First-principles data

C10H14O3S2 (P21, #4) by r²SCAN+rVV10 → 3p orbital population per S atom (occupied states) 3.4, occupied S 3p band centre relative to the VBM -3.54 eV
ZrRh3B (Pm-3m, #221) by r²SCAN with spin–orbit coupling (remark: The undoped crystal's own electrons and holes change the coefficient by 10 μV/K or more up to 10²⁰ per cm³ at 300 K, up to 10²⁰ at 600 K and up to 10²¹ at 900 K, and the second set's often at heavier doping and lower temperature too. Those values, of which some even have their sign reversed, hang on the overlap, and on giving electrons and holes the same relaxation time. r2SCAN can close a real gap. HSE06 gives these bands no gap) → intrinsic thermopower at 300 K -11 μV K⁻¹, intrinsic thermopower at 600 K -5 μV K⁻¹, intrinsic thermopower at 900 K 6 μV K⁻¹
Hf2C (P-3m1) by r2SCAN → density of states within about 0.2 eV of the Fermi energy 0.618 states/eV per atom, mean carrier speed at the Fermi energy 3.662 10⁵ m/s
K2CaUSe4 (P2/m) by HSE06 → computed band gap Eg 2.2 eV
Zr2AgIn5 (Pbam, #55) by r2SCAN → real part ε1 of the complex permittivity for 633 nm light 9.3, imaginary part of the dielectric function at 633 nm 29
La2AlGe2 (C2/m, #12) by r2SCAN → mean ε2 over 800–2500 nm (interband only, no Drude term) 27
ZnY2ScN (P4/mmm, #123) by PBEsol → minimum optical phonon frequency ω_min at the Γ point (imaginary modes negative) 98.45 cm-1
SrLaGa3O7 (Cmm2, #35), Y-on-Sr substitution (Y_Sr), at the allowed chemical potentials that minimize its formation energy by r²SCAN with HSE06 band edges → formation energy with the Fermi level at midgap -0.42 eV